CsVI3 (P63/mmc, #194)
functional: r²SCAN+U+rVV10
rms displacement along one axis at 0 K (Cs): 0.057 Å
rms displacement along one axis at 0 K (V): 0.050 Å
rms displacement along one axis at 0 K (I): 0.047 Å